Simulation summary

Crystal & Space group & Functional & Magnetic moment [μB per formula unit] \\
\hline
La(CO$_3$)(NO$_3$) & P-6m2, hexagonal & r²SCAN+rVV10 & 0.00 \\
tetradymite-type Hf$_2$PTe$_2$ & - & r²SCAN+rVV10 & 0.00 \\